DFT results

In experiments on Si0.5Ge0.5 (alloy, amorphous), the optical gap is 1.43 eV (film, hydrogenated a-Si,Ge:H, about 50 at.% Ge, magnetron sputtered, Tauc plot).
Task: estimate the TASK result for 2H-Si0.5Ge0.5 (pressurized to 3 GPa).
Answer: calculated energy band gap 1.0 eV

Task: estimate the r2SCAN result for FeTiAs [No. 189].
Answer: distance between the nearest iron and arsenic atoms 2.40 Å and distance between the nearest titanium and arsenic atoms 2.62 Å

Task: estimate the r2SCAN result for the 99Ru Mössbauer spectrum of SrMg2RuGa [P4/mmm].
Answer: Ru isomer shift δ (vs. Ru metal) -0.27 mm/s, nuclear quadrupole coupling constant of ruthenium -0.45 mm/s, EFG Vzz (Ru) -5.83 ×10²¹ V/m² and asymmetry parameter of the electric field gradient at Ru 0.00

Task: estimate the PBE0 result for the (Be_B + Al_B) complex in h-boron nitride.
Answer: (+1/0) CTL above the VBM 0.42 eV and (0/-1) CTL above the VBM 1.60 eV

Q: What does r2SCAN give for TmYO2(CN2) [P3m1]?
A: The ab-plane hole mass is 2.8 m₀ and the effective hole mass along the crystallographic c axis is 3.6 m₀.

Q: What does rev-vdW-DF2 give for PbPdI6 [No. 166]?
A: The E_f is -0.6 eV atom⁻¹.

Q: What does r2SCAN give for InBaSi [No. 194]?
A: The optical reflectivity R at 450 nm is 43 %, the optical reflectivity R at 550 nm is 42 %, the optical reflectivity R at 633 nm is 43 % and the optical reflectivity R at 650 nm is 42 %.

Task: estimate the MVS result for TaTi4Ge5 [No. 123].
Answer: average DOS within approximately ±0.2 eV of the Fermi level 0.604 states/eV per atom

Task: estimate the r2SCAN+U result for MoLa3O6 [No. 148].
Answer: phonon cutoff frequency 589 1/cm, frequency of the uppermost LO branch as q → 0 566 1/cm, phonon band center 276 1/cm, Debye characteristic temperature from the first moment of the phonon spectrum 529 K, maximum phonon gap 16 1/cm and zero-point energy 51.3 meV atom⁻¹

Task: estimate the r2SCAN+U result for Cr3CuO8 [No. 12].
Answer: mean Cu on-site force constant 97 N/m, mean Cr on-site force constant 679 N/m and mean O on-site force constant 247 N/m

Task: estimate the r2SCAN+rVV10 result for the (210) surface of Ba3ZrS5 [P4/mmm].
Answer: surface energy per unit area 0.6 J m⁻²

Task: estimate the r2SCAN result for YPtP [P-6m2].
Answer: L* (CIELAB colour) 70, CIE 1976 a* coordinate 4 and C* 7